| compound | symmetry | functional | specific heat at 300 K [J/(g K)] | electrons part of heat capacity [J/(mol K)] |
|---|---|---|---|---|
| η-Cu2Ti4O | - | r²SCAN | 0.475 | 2.8 |
| β-tantalum (Ta) | P42/mnm | r²SCAN | 0.137 | 0.5 |